Within PBE, V3O2N2H (P-6m2, #187) is found to have a shear modulus G of 93 GPa and a Young's modulus E of 249 GPa.

Within r2SCAN, NbNiB (P-62m, #189) is found to have a shear modulus G of 135.4 GPa and a Young's modulus E of 348 GPa.

Gd2RhPd3Sn2 (R3m, #160) was studied in PBE, where its shear modulus G equals 14.9 GPa and its Young's modulus E equals 43 GPa.

Within r2SCAN, Cu2V2O7 (Fdd2) is found to have a shear modulus G of 30 GPa and a Young's modulus E of 81 GPa.